DFT results

r2SCAN+rVV10 with HSE06 band edges predicts that Sm on Ag's site in K2AgSbS4 in Pnn2 (site 2a at 0 0 0.51) (remark: further charges may be stable) has a unpaired electrons outside 4f shells (charge +2) of 0.00, a unpaired electrons outside 4f shells (charge +1) of 1 and a unpaired electrons outside 4f shells (charge 0) of 0.00.
r2SCAN with HSE06 band edges predicts that Tb at the Ba position (Tb$_{Ba}$) in BaZnGaF$_7$ in P2$_1$/c, monoclinic has a unpaired electrons outside 4f shells (charge +1) of 0.00, a unpaired electrons outside 4f shells (charge 0) of 1 and a unpaired electrons outside 4f shells (charge -1) of 0.00.
r2SCAN with HSE06 band edges gives Mg at the Dy position (Mg$_{Dy}$) in Dy$_2$OS$_2$ in Pnma, orthorhombic (on the 4c site with fractional coordinates (0.16, 0.25, 0.76)) (remark: further charges may be stable) a unpaired electrons outside 4f shells (charge 0) of 1 and a unpaired electrons outside 4f shells (charge -1) of 0.00.
r2SCAN with HSE06 band edges predicts that dysprosium replacing silver in AgSnO(PO4) in C2/c (remark: further charges may be stable) has a unpaired electrons outside 4f shells (charge +2) of 0.00 and a unpaired electrons outside 4f shells (charge +1) of 1.
r2SCAN+rVV10 with HSE06 band edges predicts that Pm at the Mg position (Pm$_{Mg}$) in ordered MgBr$_{0.5}$Cl$_{1.5}$ in R-3m, rhombohedral (position 3a, x/a = 0, y/b = 0, z/c = 0) has a unpaired electrons outside 4f shells (charge +1) of 0.00 and a unpaired electrons outside 4f shells (charge 0) of 1.
r2SCAN with HSE06 band edges predicts that a Pr vacancy (V$_{Pr}$) in praseodymium borate in Pnma, orthorhombic (remark: further charges may be stable) has a unpaired electrons outside 4f shells (charge +1) of 0.00, a unpaired electrons outside 4f shells (charge -2) of 1 and a unpaired electrons outside 4f shells (charge -3) of 0.00.
r2SCAN with HSE06 band edges gives Mg on Sm's site in BaSm2PtO5 in P4/mbm (remark: further charges may be stable) a unpaired electrons outside 4f shells (charge 0) of 1 and a unpaired electrons outside 4f shells (charge -1) of 0.00.